DFT results

| crystal | symmetry | method | modulus of the gallium nuclear quadrupole coupling e²Qq/h [MHz] | highest NQR transition frequency for Ga [MHz] |
|---|---|---|---|---|
| CoGaSe3 | Pnma | DFT (r2SCAN) | 2.52 | 1.45 |